First-principles data

NaCl-type NdTe(100) surface, sites: 1 / RPA, on RPBE's structures / H adsorption energy (RPA) 0.05 eV